Simulation summary

Crystal  Symmetry  Method  Remark  Energy relative to the ordered I-42m structure [meV per atom]
orthorhombic NaLi₂AgI₄  Ama2, #40  DFT-HSE06  -  -0.991
orthorhombic Ag₃BiO₄  Amm2, #38  DFT-HSE06  doubtful: it includes the strain energy of another functional's geometry  72.62